## CoFeGe2O6 (space group C2/c, No. 15)
r²SCAN+U results
electric field gradient (EFG) V$_{zz}$ at cobalt nuclei: 8.43 ×10²¹ V/m²
EFG asymmetry parameter η at the Co site: 0.80
magnitude of e²qQ/h at the Co site: 85.6 MHz
frequency of the uppermost Co NQR line: 17.1 MHz
electric field gradient (EFG) V$_{zz}$ at iron nuclei: 18.3 ×10²¹ V/m²
EFG asymmetry parameter η at the Fe site: 0.31

## tetragonal V$_5$Se$_2$ (space group I4/mmm, #139)
PBEsol+DMFT results
largest screened d-shell local moment in the paramagnetic phase: 0.277 Bohr magnetons
maximum short-time (τ = 0) d-shell moment: 1.904 Bohr magnetons
mass enhancement factor: 1.311

## tetragonal Sr$_2$LaNi (space group P4mm, #99)
GGA-PBEsol results
Debye temperature from elastic constants: 154.7 K

## Fd-3m ZrW2(110) on I-43m Pd16S7(110)
r²SCAN+rVV10 results
work of separation W$_{sep}$: 4.95 J/m²
shortest film–substrate distance: 2.38 Å

## CdSe (space group P63mc)
r²SCAN+rVV10 shifted to the HSE06 gap results
calculated blueshift of the absorption onset from the bandgap: 0.03 eV
direct absorption onset at α = 10 μm⁻¹: 2.98 eV
coefficient of direct absorption for 589 nm light: 5.5 per μm
ideal PCE at 0.5 μm absorber thickness (direct transitions only): 29.8 %

## Cu2MgSbSe4 (space group I-42m)
r²SCAN+rVV10 results
magnitude of e²qQ/h at the Mg site: 2.29 MHz
frequency of the uppermost Mg NQR line: 0.686 MHz
electric field gradient (EFG) V$_{zz}$ at antimony nuclei: 2.53 ×10²¹ V/m²
EFG asymmetry parameter η at the Sb site: 0.00
magnitude of e²qQ/h at the Sb site: 33.3 MHz
frequency of the uppermost Sb NQR line: 9.98 MHz

## orthorhombic Cu$_2$CdSnSe$_2$S$_2$(100) surface (space group Fmm2, #42), outermost layer CdSnS$_2$, subsurface Cu$_2$Se$_2$, from the bulk band edges
HSE results
surface ionization potential (IP): 5.37 eV

## orthorhombic Y$_2$FeB$_6$ (space group Pbam, #55)
r²SCAN results
average Bader volume of Y: 12.4 Å³
average Bader volume of Fe: 10.9 Å³
average Bader volume of B: 9.5 Å³

## orthorhombic Ba$_2$V$_2$TeO$_{10}$ (space group Pbca, #61)
r²SCAN results
distance to the convex hull: 0.0 meV per atom
cohesion energy: 5.47 eV per atom
ρ: 5.23 g/cm3
formation energy with SOC: -2.525 eV per atom

## tetragonal Ba$_2$MgCu$_3$Sb$_4$ (space group P$\bar{4}$m2, #115)
GGA-PBEsol results
calculated VBM–CBM gap: 0.00 eV

## keatite (SiO2) (space group P43212), +3.6% shear strain between [001] and [110]
PET-OMat-S (machine-learned potential) results
energy difference ΔE with respect to the unstrained lattice: 1.727 meV per atom
shear stress τ: 1.107 GPa

## LaFeSi (space group P4/nmm)
r²SCAN results
bulk elastic modulus: 63 GPa